r²SCAN gives Nd2RhSi3 in P6/mmm, hexagonal a resistivity temperature coefficient α at room temperature of 0.37 % per K, a specific electrical resistance at 77 K of 6.9 μΩ cm, a ρ_wire (8 nm, 300 K, best of three axes) of 76 μΩ cm, an electronic mean free path λ at room temperature weighted by contribution to the current of 7.1 nm, a τ_Drude (300 K) of 11 fs and an electronic heat conductivity λe at room temperature by the Wiedemann–Franz–Lorenz law of 16 W/mK.